Computed values

Ta2WS6 in Cm, no. 8, atomically thin sheet, 1-layer slab | PBE+D3(BJ) | cleaving energy: 0.57 J m-2
Rh4Al3Ge in Im-3m, no. 229 | r2SCAN (remark: the magnetic order is undecided) | largest atomic magnetic moment: 0.18 μB | saturation magnetisation μ_0M_s: 0.08 T | magnitude of the spin polarization at the Fermi level: 38 % | min(E_non-FM) − E_FM: 1 meV per magnetic atom
2H-LiNbS2, under uniaxial strain of -1.5% in the [0001] direction, other dimensions fixed | PBEsol | mean NN distance: 2.482 angstrom | distance from niobium to the closest atom in its first coordination shell: 2.473 angstrom | maximum distance from Nb to its first-shell neighbors: 2.473 angstrom
KBi2SbO6 in R3, no. 146 | r2SCAN | ΔH_f: -1.51 eV/atom
Ga in Fm-3m, no. 225 | r2SCAN | ΔH_f: 0.14 eV/atom
B3 ZnO, (001) plane strained biaxially by +1.2% | PBE | lowest zone-center optical phonon frequency (negative if imaginary): 351.2 cm⁻¹
AlB2-type HfB2 in P6/mmm | optB88-vdW | DOS within ~0.4 eV of E_F: 0.092 states/eV per atom
Cd2GeS4 in I-42m, no. 121 | HSE06+D3 | theoretical minimum direct band gap: 3.32 eV | density: 4.19 g/cc | energy above the lowest-energy combination of other phases: 8 meV/atom
B2P2O7F2 in C2, no. 5 | r2SCAN | magnetic moment: 0.00 μ_B/atom
SbOF in Pca21, no. 29 | r2SCAN+D4 | ΔH_f: -1.90 eV/atom
ZB GaAs, at 6 GPa | PBEsol | theoretical VBM–CBM gap: 0.98 eV; vs measured: GaAs (F-43m) at ambient pressure: band gap = 1.5 eV (0 K)
Mn2ThO6 in P-31m, no. 162, double counting: following, kelvin: 600 | PBEsol+DMFT at 600 K, paramagnetic | E_g (DMFT, paramagnetic): 2.5 eV | maximum persistent local moment μ_loc (one Cartesian component, paramagnetic DMFT): 2.9 μB | highest DMFT-calculated instantaneous local moment along the quantization axis: 3.13 μB
InTe in C2/m | SevenNet-0 (machine-learned potential) (remark: doubtful: it relaxed to a cell whose proportions differ from the given one's by over 8%) | ΔH_f: -0.29 eV/atom; vs measured: InTe (I4/mcm): formation enthalpy = -17.2 kcal/mol (298 K)
DyTi2O5 in Pbam, no. 55 | r2SCAN | density: 6.09 g/cc | energy above the lowest-energy combination of other phases: 27 meV/atom
TaVN in P3m1, no. 156, at the lattice parameters of TaVC | r2SCAN | bulk resistivity at room temperature: 20.8 μΩ·cm
Sr2HfTiO6 in Amm2, no. 38 | PBEsol | unit-cell edge length a: 7.920 angstrom | unit-cell parameter b: 5.695 angstrom | lattice parameter c: 5.738 angstrom | density: 6.385 g/cc | mean NN distance: 2.072 angstrom
CaPt2O4 in P42/mmc | r2SCAN | mean atomic volume: 13.2 A^3/atom
Nb10Ge7 in P-31m | r2SCAN | magnetic moment: 0.00 μ_B/atom
RhCuAl in F-43m, no. 216 | r2SCAN (remark: without LO-TO splitting) | highest Γ-point phonon frequency: 282 cm⁻¹
Be2TeS in P-4m2, no. 115 | rSCAN | mean atomic volume: 18.3 A^3/atom
AsP in Pnma, no. 62 | vdW-DF-cx | magnetic moment: 0.00 μ_B/atom
AgCuS in Cmcm, no. 63, element: Cu | PET-OMAD, harmonic (on a structure that the potential relaxed and DFT didn't) | minimum optical mode frequency at Γ from a machine-learning force field (MLFF, imaginary modes negative): 41 cm⁻¹ | maximum phonon frequency at Γ from a machine-learned interatomic potential (no NAC): 316 cm⁻¹ | frequency of the most unstable phonon mode with a machine-learned interatomic potential (negative, or 0 if all modes are stable): 0 cm⁻¹ | maximum phonon frequency (machine-learning potential): 377 cm⁻¹ | average vibrational frequency calculated with a machine-learned force field: 163 cm⁻¹
RbMoB3O8 in P1, no. 1 | HSE06 | theoretical minimum direct band gap: 4.08 eV
MgBe4O5 in I-4, no. 82 | r2SCAN | ΔH_f: -2.88 eV/atom